Simulation summary

When Fe7Pt8Pd (Cmmm) is calculated with DFT-PBEsol (remark: another spin order may be lower), the magnetic moment per formula unit is 23.03 μB.
We ran LAK on VMoSSe3 (P3m1) (remark: another spin order may be lower) and found that its net magnetic moment per formula unit is 1.00 μB.
We ran DFT (r2SCAN) on BaAgTe2 (P4/nmm) and found that its total spin moment is 0.00 μB/formula unit.
We ran DFT (r2SCAN) on CaB2S4 (I-4) and found that its net magnetic moment per formula unit is 0.00 μB.
We ran r²SCAN+SOC on SrFe2O6 (P6_3/mcm) (remark: not the ground state) and found that its total magnetic moment per formula unit is 6.00 μB.
We ran DFT (r2SCAN) on CoNiCu3 (Imm2) (remark: another spin order may be lower) and found that its magnetic moment per formula unit is 2.19 μB.
When LaAg3Al2 (P6/mmm) is calculated with DFT (r2SCAN), the magnetic moment is 0.00 μB/formula unit.
We ran hybrid DFT (HSE06) on vanadium dioxide (Cmcm) and found that its total magnetic moment is 0.00 μB per formula unit.